According to PET-OMat-S (machine-learned potential), AlGaCu$_{2}$S$_{4}$ in I-4 has a conventional cell volume of 302.5 Å³ and a number of formula units Z of 2. At the PET-OMAD-S (machine-learned potential) level, Cu3Au-type Ir$_{3}$Nb shows a unit cell volume (4 atoms) of 58.57 Å³. According to AM05, Pd6GeSi2 in P-6 has a cell volume V (9 atoms) of 126.9 Å³. According to DFT (r2SCAN), Ag$_{3}$Sr in Pnma has a cell volume (16 atoms) of 376.8 Å³.